Simulation summary

ordered Ti0.5Zr0.5S1.75Se0.25 (P3m1); r2SCAN+D3(BJ); unit cell volume 254.6 Å³; number of atoms in the cell 12
InGaBP3 (Cm); HSE06 hybrid DFT; unit cell volume (Z = 2) 221.9 Å³
Pd2Ge (P6_3/mmc); DFT (PBEsol); unit cell volume (Z = 2) 87.81 Å³
Ca2Au2SeTeF2 (P4mm); DFT (PBEsol); unit cell volume 150.6 Å³; number of formula units Z 1
perovskite yttrium orthochromite; DFT (PBEsol) (remark: not the ground state); unit cell volume (20 atoms) 214.9 Å³; volume per atom 10.75 Å³
LaGdCl6 (R3); r2SCAN meta-GGA; unit cell volume (hexagonal axes) 850.8 Å³; number of atoms in the cell 24
SnCl2F (I4/mmm); HSE06 hybrid DFT; unit cell volume (16 atoms) 479.1 Å³
Sc2TcAg2 (P4/mmm); r2SCAN meta-GGA; unit cell volume (Z = 2) 181.0 Å³; volume per atom 18.10 Å³
Li4SnO4 (Cmcm); r2SCAN meta-GGA; unit cell volume (36 atoms) 375.5 Å³; volume per atom 10.43 Å³
ZrMnAu6 (C2/m); r2SCAN meta-GGA; unit cell volume 282.9 Å³; number of atoms in the cell 16; volume per atom 17.68 Å³
RbLiUCl5 (C2/c); r2SCAN+U; unit cell volume 1040 Å³; number of formula units Z 4
chalcopyrite manganese germanium diarsenide; vdW-DF-cx; unit cell volume 363.2 Å³; number of atoms in the cell 16